Calculated properties

At the PBEsol+DMFT level, Nb2CSb (P63/mmc) (on the lattice of Hf2CSb) shows an electronic specific heat coefficient Cel/T of 9.628 mJ/(mol K²). According to r2SCAN, SrBi3CuS6 (Pmc21) has a molar heat capacity at constant volume at 50 K of 101 J/(mol K), a molar heat capacity at constant volume at 100 K of 183 J/(mol K), a molar heat capacity at constant volume at 200 K of 243 J/(mol K), a molar heat capacity at constant volume at 298 K of 260 J/(mol K), a molar heat capacity at constant volume at 600 K of 271 J/(mol K) and a molar heat capacity at constant volume at 1000 K of 273 J/(mol K). According to r2SCAN, MnNiIr2 (P4/mmm) has a distance to the convex hull of 40 meV atom⁻¹, a cohesive energy of 5.74 eV per atom, a DOS(EF) of 0.75 per eV per atom, a band-structure Sommerfeld coefficient γ_band of 7.04 mJ/(mol K²), a mass density of 15.97 g cm⁻³ and a SOC-corrected formation energy of -0.214 eV per atom. According to r²SCAN+rVV10, Y6ZnTe3Se2 (C2/m) has a distance to the convex hull of 0.0 meV atom⁻¹, a cohesive energy of 4.96 eV per atom, a DOS(EF) of 0.35 per eV per atom, a band-structure Sommerfeld coefficient γ_band of 10.0 mJ/(mol K²), a mass density of 5.91 g cm⁻³ and a SOC-corrected formation energy of -1.568 eV per atom.